DFT results

LuNbO4 (space group F-43m, no. 216) was studied in r²SCAN, where its conduction-band effective mass equals 0.98 m_0.
crystalline TiZrN2 on amorphous Al2O3 with 4.5 O/nm² between them was studied in r2SCAN with HSE06 band edges (remark: a learned potential made the glass; doubtful), where its hole barrier height equals 3.387 eV.
A two-dimensional crystal of SiTe3Y (space group P-31m, no. 162) (2-layer) was studied in rVV10, where its cleavage energy Ecl equals 0.35 J/m^2.
Within r²SCAN, AlGa2NP2 (space group I-4m2, no. 119) (biaxially strained by -3.6% in the (001) plane) is found to have an ε⊥ (normal to the (001) plane) of 3.447 %.
Within r²SCAN, Fe2GdSi2 (space group I4/mmm, no. 139) is found to have a shear modulus of elasticity of 74.6 GPa, a Young's modulus (Y) of 187 GPa, a Poisson's ratio of 0.25, a crystallographic density Dx of 6.84 g/cm³, a bulk modulus of 126 GPa and a universal anisotropy index A^U of 0.35.
Within r²SCAN, F6LiMgTl (space group P42nm, no. 102) is found to have an average Li Bader charge of 0.93 e, an average Tl Bader charge of 1.96 e, an average Mg Bader charge of 1.80 e and an average F Bader charge of -0.78 e.
Within r2SCAN+U, C2FeKO6 (space group R-3, no. 148) is found to have an energy above hull (E_hull) of 0.0 meV atom⁻¹ and a crystallographic density Dx of 2.92 g/cm³.
As4CrMo (space group P-6m2, no. 187) ((1+1) SL) was studied in GGA-PBEsol, where its reflectance at 589 nm equals 46.88 %, its refractive index n (λ = 589 nm) equals 4.527, its extinction coefficient k at 589 nm equals 1.883, its refractive index n (λ = 193 nm) equals 1.422 and its extinction coefficient k at 193 nm equals 2.498.